Simulation summary

Formula  Symmetry  System  Method  Remark  Theoretical VBM–CBM gap [eV]  experiment
monoclinic Rh$_{2}$Na$_{2}$GeS$_{6}$  C2/m  -  hybrid DFT (HSE06)  -  2.63  -
Cs3AmSb2O6  P-3m1  -  hybrid DFT (HSE06)  -  2.92  -
Cs2RhBr4F2  I4/mmm  -  hybrid DFT (HSE06)  -  1.18  -
trigonal Nb$_{2}$TaTe$_{4}$S$_{2}$  P3m1  -  hybrid DFT (HSE06)  -  0.00  -
orthorhombic Sr$_{3}$Te$_{2}$Se  Immm  -  hybrid DFT (HSE06)  -  2.50  -
monoclinic Zn$_{2}$MgSeO$_{6}$  C2/c  -  hybrid DFT (HSE06)  -  3.50  -
monoclinic TlAsS$_{2}$  P2$_{1}$/c  geometry: r2SCAN-rVV10  PBE0  -  2.84  band gap 1.8 eV (lorandite)
Ag3AmF7  Cm  -  hybrid DFT (HSE06)  -  1.65  -
monoclinic Pt$_{3}$Fe$_{8}$Ni  P2/m  -  hybrid DFT (HSE06)  -  0.00  -
Zr3MoN5  Pnma  -  DFT (r2SCAN)  -  0.00  -
trigonal NbWSi$_{4}$C$_{6}$  P3m1  -  hybrid DFT (HSE06)  -  0.00  -
1T-SiTe$_{2}$  P$\bar{3}$m1  -  AM05  -  0.00  -
Al6BAs7  R3m  -  LC-ωPBE+SOC  -  5.46  -
trigonal Al$_{3}$Rh$_{2}$Ru  P$\bar{3}$m1  -  vdW-DF-cx  -  0.00  -
orthorhombic WNbB$_{2}$  Pmc2$_{1}$  -  DFT (r2SCAN)  -  0.00  -
orthorhombic Ni$_{3}$Tl$_{2}$S$_{4}$  Fmmm  -  DFT (r2SCAN)  -  0.59  -
trigonal HgZnSSe  P3m1  -  GW (G0W0@HSE06)  -  1.50  -
tetragonal SiSe$_{2}$  I$\bar{4}$2d  -  MVS  -  3.21  SiSe2 (phase not stated): band gap 2.4 eV
triclinic SbI$_{3}$Cl$_{8}$  P$\bar{1}$  -  hybrid DFT (HSE06)  -  2.17  -
MgZn4Co6O16  Cm  -  hybrid DFT (HSE06)  -  0.83  -
orthorhombic Ca$_{5}$Sb$_{2}$Te$_{2}$  Cmce  -  hybrid DFT (HSE06)  -  1.25  -
orthorhombic perovskite ZnGeO$_{3}$  -  -  hybrid DFT (HSE06)  -  4.01  -
tetragonal GaAu$_{4}$Ba$_{2}$Si$_{3}$  P$\bar{4}$m2  -  DFT (r2SCAN)  -  0.00  -
cubic RhNiNb$_{6}$  Pm$\bar{3}$  -  DFT (r2SCAN)  -  0.00  -
monoclinic PuSr$_{2}$NaTe$_{4}$  P2/m  -  hybrid DFT (HSE06)  -  1.63  -
monoclinic PaCa$_{3}$Na$_{2}$Se$_{6}$  C2/m  -  hybrid DFT (HSE06)  -  2.30  -
Ba2TiSnO6  Fm-3m  -  QSGW  -  5.83  -
Ba2CrNbS6  Fm-3m  -  MS1  not the ground state; doubtful: the gap is so narrow that the bands may be crossed or inverted  0.09  -
CaLa2ScBi4  P2/m  -  r2SCAN+rVV10  -  0.00  -
trigonal ZnCd$_{2}$S$_{2}$Se  P3m1  under 6 GPa pressure  HSE06@PBE  -  1.69  -
orthorhombic Rh$_{5}$Ba$_{2}$As$_{4}$  Fmmm  -  DFT (r2SCAN)  -  0.00  -
monoclinic WKCsO$_{2}$F$_{4}$  Cm  -  r2SCAN+D3(BJ)-ATM  -  3.31  -